Computed values

* Bi2Ge3O9 [P6_3/m]: BSE on r2SCAN O K-edge XLD 1.25 Mb, E_CBM − E_peak for the first O K-edge XANES peak (BSE) 0.3 eV